DFT results

Ba2Pd3ZnSb4 in P-4m2
functional: r2SCAN+rVV10
5p orbital population per Ba atom (occupied states): 6.0
occupied Ba 5p band center relative to the Fermi level: -13.55 eV
4d orbital population per Pd atom (occupied states): 9.4
occupied Pd 4d band center relative to the Fermi level: -3.16 eV
3d orbital population per Zn atom (occupied states): 10
occupied Zn 3d band center relative to the Fermi level: -7.71 eV